Computed values

When Hf5SnSb2 in I4/mcm is calculated with r2SCAN, the reflectance (λ = 450 nm) is 43 %, the reflectance (λ = 550 nm) is 46 %, the reflectance (λ = 633 nm) is 50 % and the reflectance (λ = 650 nm) is 50 %.
We ran r2SCAN on SrCa3Si4 in #25 and found that its N_4d(E_F) of Sr in states/(eV·Sr atom) is 0.51, its N_3d(E_F) of Ca in states/(eV·Ca atom) is 0.38 and its N_3p(E_F) of Si in states/(eV·Si atom) is 0.18.